| Crystal | Space group | Functional | Result |
|---|---|---|---|
| Al4RhFe3 | #123 | r²SCAN | E_coh per atom 4.65 eV per atom; crystallographic density Dx 6.17 g/cm^3 |
| BiSO | I4/mmm | AFQMC | E_coh per atom 3.689 eV per atom |